Crystal, Space group, Method, Result
V3O5 (trivanadium pentoxide), P-1, r2SCAN+U, elastic constant (C11) 356 GPa; elastic constant (C12) 150 GPa; elastic constant (C13) 129 GPa; elastic constant (C22) 326 GPa; elastic constant (C23) 159 GPa; elastic constant (C33) 343 GPa
calcium ruthenium nitride (Ca3RuN3), Cmcm, DFT (r2SCAN), elastic constant (C44) 52.5 GPa; elastic constant (C55) 45.7 GPa; elastic constant (C66) 55.8 GPa
CeZrF7, P21, r2SCAN+U, elastic constant (C44) 18.1 GPa; elastic constant (C55) 18.2 GPa; elastic constant (C66) 64.5 GPa; elastic constant (C15) 5.1 GPa; elastic constant (C25) 8.2 GPa; elastic constant (C35) -7.2 GPa
intermetallic TiAuZnGa, Pmmm, DFT (r2SCAN), elastic constant (C44) 65.5 GPa; elastic constant (C55) 68.9 GPa; elastic constant (C66) 77.9 GPa
CsMoO2(NO3)3, C2, DFT (r2SCAN), elastic constant (C44) 4.6 GPa; elastic constant (C55) 5.9 GPa; elastic constant (C66) 7.3 GPa; elastic constant (C15) -3.1 GPa; elastic constant (C25) 0.0 GPa; elastic constant (C35) -1.3 GPa
orthorhombic cobalt ditelluride, Pnnm, DFT (r2SCAN), elastic constant (C11) 145 GPa; elastic constant (C12) 48.4 GPa; elastic constant (C13) 42.7 GPa; elastic constant (C22) 139 GPa; elastic constant (C23) 35.5 GPa; elastic constant (C33) 141 GPa
intermetallic BaGa, P-1, DFT (r2SCAN), elastic constant (C44) 21.4 GPa; elastic constant (C55) 12.6 GPa; elastic constant (C66) 14.8 GPa; elastic constant (C14) 8.4 GPa; elastic constant (C15) 0.1 GPa; elastic constant (C16) -3.4 GPa
Ba5(BO3)3Br, C2221, DFT (r2SCAN), elastic constant (C44) 21.2 GPa; elastic constant (C55) 18.2 GPa; elastic constant (C66) 17.6 GPa
intermetallic TiMnRuGa, F-43m, DFT (r2SCAN), elastic constant (C11) 167 GPa; elastic constant (C12) 135 GPa; elastic constant (C44) 111 GPa
Zn2GeSiN4, P21, DFT (r2SCAN), elastic constant (C46) -1.1 GPa
cesium gadolinium manganese selenide (CsGdMnSe3), Cmcm, r2SCAN+rVV10, elastic constant (C44) 9.4 GPa; elastic constant (C55) 24.2 GPa; elastic constant (C66) 16.7 GPa
intermetallic Sr6IrAg, P-31c, DFT (r2SCAN), elastic constant (C11) 28.0 GPa; elastic constant (C12) 10.9 GPa; elastic constant (C13) 10.6 GPa; elastic constant (C33) 33.1 GPa; elastic constant (C44) 8.2 GPa; elastic constant (C15) -2.1 GPa
orthorhombic beryllium silicon nitride, Pna21, DFT (r2SCAN), elastic constant (C44) 168 GPa; elastic constant (C55) 160 GPa; elastic constant (C66) 196 GPa
marinite lithium manganese sulfate, -, r2SCAN+U, elastic constant (C46) 0.3 GPa
V4GaC2, Cmcm, DFT (r2SCAN), elastic constant (C11) 369 GPa; elastic constant (C12) 157 GPa; elastic constant (C13) 148 GPa; elastic constant (C22) 301 GPa; elastic constant (C23) 168 GPa; elastic constant (C33) 346 GPa
TbCrO4, I41/a, r2SCAN+U, elastic constant (C11) 261 GPa; elastic constant (C12) 141 GPa; elastic constant (C13) 106 GPa; elastic constant (C33) 226 GPa; elastic constant (C44) 62.0 GPa; elastic constant (C66) 74.8 GPa